First-principles data

ScTe [P63/mmc, no. 194], for T = 300 K by r2SCAN meta-GGA (remark: metallic, and in good metals electrons carry most of the heat; the lattice part leaves out scattering by electrons, so may be too high) → electronic thermal conductivity from the Wiedemann–Franz law at 300 K 9.0 W/m·K, phononic part of the thermal conductivity for heat flow along the crystallographic a axis 4.2 W/m·K, lattice contribution to the b-axis thermal conductivity 4.2 W/m·K, phonon thermal conductivity parallel to c 6.3 W/m·K
RuV7 [Im-3m, no. 229] by r2SCAN meta-GGA (remark: metallic, and in good metals electrons carry most of the heat) → electronic thermal conductivity from the Wiedemann–Franz law at 300 K 21 W/m·K, longitudinal speed of sound 5.93 km/s, minimum phonon thermal conductivity 1.0 W/m·K
SrLaPd4In2 [P-6m2] by r2SCAN meta-GGA (remark: metallic, and in good metals electrons carry most of the heat) → electronic thermal conductivity from the Wiedemann–Franz law at 300 K 43 W/m·K, Pugh's ratio B/G 2.28, longitudinal speed of sound 3.55 km/s, shear-wave speed cs 1.87 km/s, mean sound velocity vm 2.09 km/s, TD 219 K, minimum phonon thermal conductivity 0.50 W/m·K
Mn5Nb4Ti [P4/mmm, no. 123] by r2SCAN meta-GGA (remark: metallic, and in good metals electrons carry most of the heat) → electronic thermal conductivity from the Wiedemann–Franz law at 300 K 120 W/m·K, Pugh's ratio B/G 2.19, longitudinal speed of sound 6.59 km/s, shear-wave speed cs 3.51 km/s, mean sound velocity vm 3.92 km/s, TD 485 K, minimum phonon thermal conductivity 1.3 W/m·K
Pd3Bi2S2 [I213] by r2SCAN meta-GGA (remark: metallic, and in good metals electrons carry most of the heat) → electronic thermal conductivity from the Wiedemann–Franz law at 300 K 18 W/m·K, Pugh's ratio B/G 4.76, longitudinal speed of sound 3.21 km/s, shear-wave speed cs 1.30 km/s, mean sound velocity vm 1.47 km/s, TD 158 K, minimum phonon thermal conductivity 0.42 W/m·K
Ni4CaAs3 [P4/mmm, no. 123] by r2SCAN meta-GGA (remark: metallic, and in good metals electrons carry most of the heat) → electronic thermal conductivity from the Wiedemann–Franz law at 300 K 21 W/m·K, Pugh's ratio B/G 2.60, longitudinal speed of sound 4.96 km/s, shear-wave speed cs 2.50 km/s, mean sound velocity vm 2.80 km/s, TD 338 K, minimum phonon thermal conductivity 0.91 W/m·K
AuZr [P4/nmm, no. 129] by r2SCAN meta-GGA (remark: metallic, and in good metals electrons carry most of the heat) → electronic thermal conductivity from the Wiedemann–Franz law at 300 K 46 W/m·K, Pugh's ratio B/G 2.27, longitudinal speed of sound 4.26 km/s, shear-wave speed cs 2.24 km/s, mean sound velocity vm 2.51 km/s, TD 275 K, minimum phonon thermal conductivity 0.66 W/m·K
Y2LaGe4 [Immm, no. 71] by r2SCAN meta-GGA (remark: metallic, and in good metals electrons carry most of the heat) → carrier thermal conductivity LσT at 300 K calculated with PBEsol 18 W/m·K, Pugh's ratio B/G 2.16, longitudinal speed of sound 4.44 km/s, shear-wave speed cs 2.38 km/s, mean sound velocity vm 2.65 km/s, TD 277 K, minimum phonon thermal conductivity 0.63 W/m·K
HfNb3C4 [Pm-3m] by r2SCAN meta-GGA (remark: metallic, and in good metals electrons carry most of the heat) → electronic thermal conductivity from the Wiedemann–Franz law at 300 K 28 W/m·K, Pugh's ratio B/G 1.40, longitudinal speed of sound 7.96 km/s, shear-wave speed cs 4.82 km/s, mean sound velocity vm 5.33 km/s, TD 702 K, minimum phonon thermal conductivity 1.9 W/m·K